## YbRbSe₂ (R3̄m)
r²SCAN results
volume: 30.3 Å^3/atom

## cubic perovskite strontium titanium oxide, lead dopant on a strontium site, 1-in-7 replacement
GGA-PBE results
remark: doubtful: it includes the strain energy of another functional's geometry
substitution energy: 4.59 eV

## Ba3NiC2(CN)2 (P21/m)
GGA-PBE results
mass density: 4.20 g/cm3
energy relative to competing phases: -37 meV/atom
atomisation energy per atom: 5.64 eV/atom

## Pd₃Cs₂Se₄ (Fmmm)
GGA-PBE results
mass density: 5.36 g/cm3
energy relative to competing phases: -84 meV/atom
atomisation energy per atom: 3.32 eV/atom

## B4 magnesium selenide
HSE06@PBE results
calculated bandgap: 3.56 eV
observed: MgSe (zincblende, F-43m): band gap = 4.0 eV

## K2MoO4 (C2/m)
r²SCAN results
mass density: 3.12 g/cm3
energy relative to competing phases: -135 meV/atom
atomisation energy per atom: 4.95 eV/atom
observed: density = 3.105 g/cm³ (monoclinic, X-ray powder diffraction)

## Tl2GeTeO6 (R3)
HSE results
calculated bandgap: 3.92 eV

## LuOCl (lutetium oxide chloride) (R3̄m)
G0W0 with spin-orbit coupling results
calculated bandgap: 6.97 eV